Calculations on a V_Y^0 center (next to 3 Ge) in AuY8Ge5 (I-4) (28-atom host supercell) with DFT-r2SCAN yield an average outward displacement of the defect's nearest neighbors of 0.141 Å and a largest displacement of a host atom of 0.474 Å.
With DFT-r2SCAN, we obtain for a neutral Co-on-P antisite in CoPSe (P213) (48-atom cell) an average outward displacement of the defect's nearest neighbors of 0.014 Å and a largest displacement of a host atom of 0.117 Å.
With DFT-r2SCAN, we obtain for a neutral Al-on-Sr antisite in SrAl (Cmcm) (32-atom cell) an average outward displacement of the defect's nearest neighbors of -0.064 Å and a largest displacement of a host atom of 1.361 Å.
Calculations on a V_Hf^0 center (site 2 of 2) in Ni2Co2Hf3Si5 (Pmm2) (24-atom host supercell) with DFT-r2SCAN yield an average outward displacement of the defect's nearest neighbors of -0.240 Å and a largest displacement of a host atom of 0.963 Å.
Calculations on a V_Zr^0 center (3-fold site) in GaZr4C3 (P6_3/mmc) (48-atom host supercell) with DFT-r2SCAN yield an average outward displacement of the defect's nearest neighbors of 0.205 Å and a largest displacement of a host atom of 0.667 Å.
Calculations on a V_Zn^0 center (site 1 of 5) in Zn5Cd2S7 (R3m) (42-atom host supercell) with DFT-r2SCAN yield an average outward displacement of the defect's nearest neighbors of -0.023 Å and a largest displacement of a host atom of 0.232 Å.
Calculations on a V_Mo^0 center in AlMn2Mo (Fm-3m) (32-atom host supercell) with DFT-r2SCAN (remark: doubtful) yield an average outward displacement of the defect's nearest neighbors of -0.059 Å and a largest displacement of a host atom of 0.059 Å.
With DFT-r2SCAN, we obtain for a Ge_Au^0 center (next to 1 Au and 2 Ge) in Au3Ba2Ge (Pmm2) (24-atom host supercell) an average outward displacement of the defect's nearest neighbors of -0.081 Å and a largest displacement of a host atom of 0.135 Å.